First-principles data

- MgCd2S3 (P-3m1, #164), (0001) biaxial strain, ε = +4.5%: PBEsol lowest optical phonon at the zone centre (negative if imaginary) 63.37 cm⁻¹, mean electronic relative permittivity 8.087, long-wavelength refractive index (mean over directions) 2.844